Simulation summary

- film of thallium(0001) on α-silicon nitride-structured silicon nitride (10−10): r²SCAN+rVV10 interface distance d_int 2.14 Å
- monoclinic SrGeS3 in C2/m: r²SCAN and r²SCAN+rVV10 static ε_r 11
- orthorhombic LaNi5Ge2 in Immm: DFT-r2SCAN V_zz at the La nucleus -6.64 ×10²¹ V/m², EFG asymmetry parameter η at the La site 0.52, magnitude of e²qQ/h at the La site 33.1 MHz, La NQR frequency ν_NQR (highest line) 6.89 MHz, V_zz at the Ge nucleus 5.44 ×10²¹ V/m², EFG asymmetry parameter η at the Ge site 0.72
- trigonal NaCrSnF6 in P-31c: r²SCAN+U μ_0M_s 0.27 T
- rhombohedral IrPt3Sb8 in R-3: DFT-r2SCAN DOS at the Fermi level 0.30 per eV per atom
- NiCo2Ge2 in P3m1: LDA (VWN) mean density of states in a window of roughly ±0.2 eV centred on E_F 0.868 states/eV per atom
- hexagonal CaCuAs in P63/mmc, La-on-Ca substitution, in the growth that favours it most: r²SCAN with HSE06 band edges defect formation energy of the +1 charge state for E_F at the valence band edge 0.74 eV
- rhombohedral Bi5Al3Br12 in R-3c: r²SCAN+rVV10 volume per atom 34 Å^3/atom
- rhombohedral ScVN2 in R-3m: PBEsol+DMFT at 600 K magnetic-ion character at the poorer band edge in DMFT, set to 0 if gapless or if a wide band determines the gap 0.00 %
- C6H15AgF6N3P in P-1: r²SCAN+rVV10 C45 0.7 GPa, C46 -0.5 GPa, C56 -1.1 GPa
- cubic Y3Sb5O12 in I-43m: DFT-r2SCAN hull distance 0.0 meV atom⁻¹, E_coh per atom 5.37 eV per atom, crystal density 5.65 g/cm3, energy of formation including the spin-orbit interaction -2.405 eV per atom
- monoclinic BaSeO4 in P21/c, at 300 K: DFT-r2SCAN ω at 90% κ_ph accumulation (100 nm grains) 387 cm-1
- orthorhombic Cd2OSe in Cmc21: DFT-r2SCAN first moment of the normalized cadmium partial phonon density of states 104 cm-1, first moment of the normalized oxygen partial phonon density of states 373 cm-1, first moment of the normalized selenium partial phonon density of states 128 cm-1
- orthorhombic Mg5Tl2 in Ibam: DFT-r2SCAN mean Bader atomic volume of magnesium 9.4 Å3, mean Bader atomic volume of thallium 56.9 Å3
- monoclinic SrCrVO5 in C2/c, at 600 K: r²SCAN+U phonon thermal conductivity (κ_ph) 2.4 W/m-K, κ_lat without phonon-isotope scattering 2.4 W/m-K, lattice thermal conductivity at a grain size of 100 nm 2.2 W/m-K, lattice contribution to the thermal diffusivity 0.82 mm²/s, isochoric heat capacity per unit volume 2.95 MJ/(m³ K), heat-capacity-weighted phonon–phonon linewidth in per cent of frequency 4.6
- orthorhombic RbVO3 in Pbcm, (010) surface plane, terminated by O over Rb, from the bulk band edges: DFT-r2SCAN E_vac − E_VBM 6.7 eV
- tetragonal Rb4HfS4 in I-42m, at 2 GPa: DFT-HSE06 calculated bandgap 3.6 eV
- orthorhombic Ta2NbAsP2 in Amm2, -2% uniaxial strain along [001]: DFT-r2SCAN longest P bond length in the first coordination shell 2.547 Å, mean lateral strain ε_lat 0.537 %
- rhombohedral Rb4Sm3NpS8 in R-3m: r²SCAN+rVV10 shifted to the HSE06 gap refractive index at 589 nm (E ⊥ c) 2.52, refractive index along the c axis at 589 nm 2.15
- Ca5SnS6 in C2/m: DFT-r2SCAN first moment of the normalized calcium partial phonon density of states 181 cm-1, first moment of the normalized tin partial phonon density of states 86 cm-1, first moment of the normalized sulfur partial phonon density of states 202 cm-1
- E-phase TiNiSi: DFT-r2SCAN V_zz at the Ti nucleus -2.23 ×10²¹ V/m², EFG asymmetry parameter η at the Ti site 0.00, magnitude of e²qQ/h at the Ti site 13.3 MHz, Ti NQR frequency ν_NQR (highest line) 2.86 MHz, V_zz at the Ni nucleus 1.55 ×10²¹ V/m², EFG asymmetry parameter η at the Ni site 0.51
- hexagonal Tb3CuSnS7 in P63, Mg-on-Cu substitution: DFT-HSE06 (remark: 4f levels left out) (+/-) charge transition level above the VBM 2.11 eV, (+/-) charge transition level below the CBM 0.46 eV
- AgZnNi2F8 in C2/m: r²SCAN+U specific heat at constant volume at 298 K 0.583 J g⁻¹ K⁻¹
- ZnS, diffusion of interstitial Sb, zinc-blende, charge state +1: RPA+ on r²SCAN's orbitals (remark: this method missed its lab check) E_mig for diffusion in three dimensions 0.83 eV